Task: estimate the r²SCAN+rVV10 result for SrCaMgSbP (Cmc21).
Answer: energy above hull (E_hull) 15 meV atom⁻¹, atomization energy per atom 3.65 eV per atom, crystal density 3.57 g/cm3 and formation energy with SOC -1.185 eV per atom

Task: estimate the r²SCAN+rVV10 result for monoclinic Rb3CmAt6 (C2).
Answer: energy above hull (E_hull) 62 meV atom⁻¹, crystal density 5.40 g/cm3, total magnetic moment 7 μB per formula unit and formation energy with SOC -1.244 eV per atom

Task: estimate the DFT (r2SCAN) result for rhombohedral AcRhH6 (R-3m).
Answer: energy above hull (E_hull) 0.0 meV atom⁻¹, atomization energy per atom 3.44 eV per atom, crystal density 6.89 g/cm3 and formation energy with SOC -0.569 eV per atom

Task: estimate the r²SCAN+U result for tetragonal Sr2FeO3F (P4/nmm).
Answer: energy above hull (E_hull) 3 meV atom⁻¹ and crystal density 5.04 g/cm3

Q: What does DFT (r2SCAN) give for rhombohedral FeTc3O12 (R3c)?
A: The energy above hull (E_hull) is 0.0 meV atom⁻¹, the atomization energy per atom is 5.06 eV per atom and the crystal density is 3.13 g/cm3.

Q: What does r²SCAN+rVV10 give for C7H14ClN10O6Sm (P-1) (remark: 4f levels left out)?
A: The energy above hull (E_hull) is 209 meV atom⁻¹ and the crystal density is 2.34 g/cm3.

Task: estimate the r²SCAN+rVV10 result for triclinic C21H15BrO (P-1).
Answer: energy above hull (E_hull) 208 meV atom⁻¹, atomization energy per atom 5.30 eV per atom and crystal density 1.58 g/cm3

Task: estimate the DFT (r2SCAN) result for 2H-silicon carbide (P63mc).
Answer: energy above hull (E_hull) 0.0 meV atom⁻¹, atomization energy per atom 6.44 eV per atom and crystal density 3.22 g/cm3
In the lab, SiC (P63mc) shows a density of 3.2 g/cm³ (2H wurtzite, single crystal, X-ray density, X-ray diffraction). In the lab, SiC (phase not stated) shows a cohesive energy of 1180 kJ/mol.

Task: estimate the DFT (r2SCAN) result for Al2TeS4 (I4/m).
Answer: energy above hull (E_hull) 21 meV atom⁻¹, atomization energy per atom 3.91 eV per atom, crystal density 3.07 g/cm3 and formation energy with SOC -0.869 eV per atom

Task: estimate the DFT (r2SCAN) result for tetragonal Y2Hf2O5S2 (I4/mmm).
Answer: energy above hull (E_hull) 26 meV atom⁻¹, atomization energy per atom 7.13 eV per atom, crystal density 6.23 g/cm3 and formation energy with SOC -3.392 eV per atom

Q: What does DFT (r2SCAN) give for Cs3IO5 (Cmcm)?
A: The energy above hull (E_hull) is 0.0 meV atom⁻¹, the atomization energy per atom is 3.19 eV per atom, the crystal density is 5.05 g/cm3 and the formation energy with SOC is -1.236 eV per atom.

Q: What does DFT (r2SCAN) give for monoclinic Bi2PdZrO6 (C2)?
A: The energy above hull (E_hull) is 109 meV atom⁻¹, the atomization energy per atom is 4.92 eV per atom, the crystal density is 8.35 g/cm3 and the formation energy with SOC is -1.692 eV per atom.